First-principles data

| Crystal | Space group | Functional | Remark | Total spin moment [μB/formula unit] |
|---|---|---|---|---|
| Y5Co2Zn | I4/mcm | r2SCAN meta-GGA | - | 0.00 |
| HfTiBr6 | Fm-3m | WC | not the ground state | 1.99 |
| Cu2RuO6 | P42/mnm | r2SCAN meta-GGA | - | 0.00 |
| CuPO4 | C2/c | r²SCAN+rVV10 | - | 0.00 |
| Mg2CdSe3 | Cmc2_1 | r2SCAN meta-GGA | - | 0.00 |
| CdCrF6 | R-3 | r2SCAN meta-GGA | - | 2.0 |
| Ag2Cu2O3 | I41/amd | DFT (PBE) | - | 0.00 |
| AuBe5-type ZrNi5 | F-43m | revPBE+D3 | - | 0.49 |